Calculated properties

## ZnGaHf [Imma]
r2SCAN meta-GGA results
cell volume: 195.0 Å³
number of formula units Z: 4

## MoO3 [P212121]
r2SCAN meta-GGA results
cell volume: 1134 Å³
number of formula units Z: 20

## Cd7ZnSe8 [P3m1]
PET-OMat-S (machine-learned potential) results
conventional cell volume: 465.9 Å³
number of atoms in the cell: 16

## hydrophilite (calcium chloride)
MACE-MPA-0+D3(BJ) (machine-learned potential) results
unit-cell volume: 164.1 Å³
number of formula units Z: 2

## PtEu2 [Fm-3m]
DFT (PBEsol) results
cell volume V: 340.7 Å³
number of atoms in the cell: 12
volume per atom: 28.39 Å³

## monoclinic vanadium sesquioxide
r2SCAN+U results
volume of the unit cell (20 atoms): 202.8 Å³

## Al4Ni3Rh [P4/mmm]
r2SCAN meta-GGA results
unit cell volume: 97.09 Å³
number of formula units Z: 1

## Ni3CaO4 [Pm-3n]
CHGNet 0.3.0 (machine-learned potential) results
unit cell volume (Z = 2): 177.4 Å³
volume per atom: 11.09 Å³

## AlAuS2 [C2/c]
DFT (PBEsol) results
unit-cell volume: 297.1 Å³
number of atoms in the cell: 16

## Ni2ZnBa3O6 [C2]
HSE06 hybrid DFT results
unit cell volume (24 atoms): 400.3 Å³

## BaSrBi2O2Se3 [Cm]
DFT (PBEsol) results
volume of the unit cell (18 atoms): 449.3 Å³
volume per atom: 24.96 Å³

## IrMo3V4 [P4/mmm]
DFT (PBEsol) results
cell volume (Z = 1): 111.5 Å³
volume per atom: 13.94 Å³

## RbSnH2 [C2]
r2SCAN meta-GGA results
unit cell volume: 469.5 Å³
number of formula units Z: 4

## K2RhO2F [P-3m1]
HSE06 hybrid DFT results
conventional cell volume (6 atoms): 83.07 Å³
volume per atom: 13.84 Å³

## A15 BiNb3
r2SCAN+rVV10 results
conventional cell volume (8 atoms): 152.4 Å³

## Al3B3Sb4As2 [P3m1]
PET-OMAD-S (machine-learned potential) results
volume of the conventional unit cell: 256.3 Å³
number of atoms in the cell: 12
volume per atom: 21.36 Å³

## CsB2PO6 [Pna21]
r2SCAN meta-GGA results
cell volume: 581.2 Å³
number of atoms in the cell: 40

## ZnHgCuAgI6 [C2]
r2SCAN+rVV10 results
unit-cell volume (20 atoms): 698.0 Å³

## Ca3Ni4B4N3 [I4/mmm]
r2SCAN meta-GGA results
conventional cell volume: 311.4 Å³
number of formula units Z: 2

## primitive-mixed CuAu CZTS
r2SCAN+SOC results
cell volume: 158.4 Å³
number of atoms in the cell: 8

## ordered TiNiGe0.5Si0.5 [R3m]
PET-OMat-S (machine-learned potential) results
volume of the unit cell (hexagonal axes, 18 atoms): 266.2 Å³

## Sr3CaNi2 [C2/m]
r2SCAN+rVV10 results
cell volume: 822.7 Å³
number of formula units Z: 4

## V3C [Cmcm]
r2SCAN+D3(BJ)-ATM results
cell volume: 170.0 Å³
number of atoms in the cell: 16
volume per atom: 10.63 Å³

## NaLi2MoF6 [R-3]
DFT (PBEsol) results
volume of the conventional unit cell (hexagonal axes): 360.6 Å³
number of formula units Z: 3
volume per atom: 12.02 Å³

## Cs2SnCl3I [I4mm]
PET-MAD-S 1.6 (machine-learned potential) results
volume of the unit cell: 571.8 Å³
number of atoms in the cell: 14

## Ru2TiTa [Pmma]
MACE-MPA-0 (machine-learned potential) results
unit cell volume: 121.4 Å³
number of formula units Z: 2

## Hf2BC3 [Imm2]
DFT (PBEsol) results
unit cell volume (12 atoms): 111.4 Å³
volume per atom: 9.286 Å³

## CoLaGe3 [I4mm]
r2SCAN meta-GGA results
unit cell volume (10 atoms): 185.7 Å³

## L21 SnHfRu2
AM05 results
unit-cell volume: 257.1 Å³
number of atoms in the cell: 16
volume per atom: 16.07 Å³

## In3IBr2 [I4/mmm]
r2SCAN+rVV10 results
unit cell volume (Z = 2): 444.6 Å³
volume per atom: 37.05 Å³

## V2Co4Si3Ge [Amm2]
PET-OMat-S (machine-learned potential) results
volume of the conventional unit cell: 256.1 Å³
number of formula units Z: 2
volume per atom: 12.80 Å³

## Cs2HfF6 (cesium hexafluorohafnate) [P-3m1]
r2SCAN meta-GGA results
cell volume V: 175.8 Å³
number of atoms in the cell: 9